DFT results

[r²SCAN] ZrTi2Ga4 [I4/mmm]: volume = 16.5 Å³ per atom